First-principles data

We ran r2SCAN+rVV10 with HSE06 band edges on Ba₃In₂O₆(001) on a germanium(110) substrate, coincidence cell 2 and found that its valence band lineup (Ba₃In₂O₆ measured from Ge) is -2.50 eV and its conduction band lineup (Ba₃In₂O₆ measured from Ge) is -1.06 eV.

We ran HSE06 hybrid DFT on copper(I) bromide (110) on a silicon(110) substrate, coincidence cell 3 (remark: this method missed its lab check) and found that its valence band lineup (CuBr measured from Si) is -0.50 eV and its conduction band lineup (CuBr measured from Si) is 0.55 eV.

We ran r2SCAN+rVV10 with HSE06 band edges on C2/c Y2SiO5(10-1) on P63mc CuI(10-10) and found that its valence band lineup (Y₂SiO₅ measured from CuI) is -3.23 eV and its conduction band lineup (Y₂SiO₅ measured from CuI) is 0.73 eV.

We ran r2SCAN+rVV10 with HSE06 band edges on rhombohedral molybdenum disulfide (0001) on a molybdenum diselenide (0001) substrate and found that its valence band lineup (MoS₂ measured from MoSe₂) is -0.40 eV and its conduction band lineup (MoS₂ measured from MoSe₂) is -0.39 eV.